When Zr6FeAl2 [P-62m, no. 189] is calculated with PBE, the volume of the conventional unit cell (Z = 1) is 181.7 Å³. When Pt3Cd3AlAs [Pmm2, no. 25] is calculated with SevenNet-0 (machine-learned potential), the unit cell volume is 144.8 Å³, the number of formula units Z is 1 and the volume per atom is 18.10 Å³. When Sn2GeSi [C2/m, no. 12] is calculated with GFN1-xTB (tight binding), the unit cell volume is 435.0 Å³ and the number of formula units Z is 4. We ran r2SCAN+U on BaSrCrO4 [P21/m] and found that its cell volume (Z = 2) is 237.3 Å³. We ran rSCAN on VTaC2 [R-3m, no. 166] and found that its volume of the conventional unit cell (hexagonal axes, Z = 3) is 120.9 Å³. When NbRh2Cu [P4/mmm, no. 123] is calculated with HSE06, the unit-cell volume (Z = 1) is 55.67 Å³. When CaCoGe2O6 [C2/c, no. 15] is calculated with r2SCAN+U, the unit cell volume (Z = 4) is 478.8 Å³. When Th5Sn4 [P6_3/mcm, no. 193] is calculated with r²SCAN, the unit cell volume (Z = 2) is 538.6 Å³. When Na2SnCl6 [Fm-3m] is calculated with optB88-vdW, the volume of the unit cell (36 atoms) is 961.3 Å³ and the volume per atom is 26.70 Å³. We ran r2SCAN+rVV10 on RbAuI3 [C2/m, no. 12] and found that its cell volume (Z = 4) is 794.6 Å³. When AgGaTe2 [P2_1/c, no. 14] is calculated with r2SCAN+rVV10, the cell volume is 469.7 Å³ and the number of formula units Z is 4. When SnSi3Ge4C8 [Fmm2, no. 42] is calculated with r²SCAN, the unit-cell volume (64 atoms) is 751.2 Å³.